Within r²SCAN, CaAu₂Ga₂ in #129 is found to have a σ_abs/V for a small spherical nanoparticle in water at λ = 400–700 nm of 24 μm²/μm³ and a σ_abs/V for a small spherical nanoparticle in water at λ = 700–1350 nm of 4.3 μm²/μm³.
RhIr₅B₄ in #12 was studied in r²SCAN, where its σ_abs/V for a small spherical nanoparticle in water at λ = 400–700 nm equals 17 μm²/μm³ and its σ_abs/V for a small spherical nanoparticle in water at λ = 700–1350 nm equals 5.4 μm²/μm³.